We ran PET-MAD-S 1.6 (machine-learned potential) on tetragonal CsRbCaBr4 in I4mm (remark: without LO-TO splitting) and found that its highest-frequency Γ mode without LO–TO splitting is 226 cm^-1. When trigonal MgMn3SSe3 in P3m1 is calculated with DFT-PBEsol (remark: without LO-TO splitting), the highest-frequency Γ mode without LO–TO splitting is 302 cm^-1.